Calculated properties

Calculations on a Zr-for-Y substitution in O4 V1 Y1 (space group I4_1/amd) with r2SCAN+rVV10, against HSE06's band edges yield a defect's donor level, below the conduction-band bottom of 0.89 eV and a defect's deepest level, from the nearer band edge of 0.89 eV.